Calculated properties

crystal	space group	case	functional	result
TiCa$_5$N$_4$F$_2$	Amm2, #38	-	r²SCAN	max. polar LO freq. 706 cm^-1
Mo-Ir-Pt compound Mo$_2$Ir$_5$Pt	Amm2, #38	niobium atom occupying a molybdenum lattice site (site 2 of 2), 1 in every 8 substituted	PET-OMAD-S (machine-learned potential)	substitution energy E$_{sub}$ -1.28 eV
Mg-Ce-Pt-Cu compound Mg$_4$Ce$_2$PtCu	Amm2, #38	+3.38% shear deformation between [100] and [010]	PBEsol+SOC	density of states within about 0.2 eV of the Fermi energy 2.453 states/eV per atom; maximum local spin moment 0.661 μB; maximum on-site orbital magnetic moment (absolute value) 0.802 μB
scandium titanium hydride ScTiH$_4$	P4/mmm, #123	-	r²SCAN+rVV10	bulk elastic modulus 112 GPa
lanthanum gallium telluride La$_2$GaTe	Cmcm, #63	-	r²SCAN+rVV10	bandgap calculated with spin–orbit coupling (SOC) 0.00 eV
TiAgB	R3m	-	r²SCAN	mean atomic volume 13.1 Å3/atom
lanthanum nickel cobalt oxide La$_2$NiCoO$_6$	P2$_1$/c, #14	-	r²SCAN+U	largest local moment 1.54 μB; magnetization 0.30 T; ferromagnetic stabilization energy relative to the lowest competing magnetic order 48 meV per magnetic atom
Ho3NbO7	P-1	-	r²SCAN	average electron effective mass 2.30 mₑ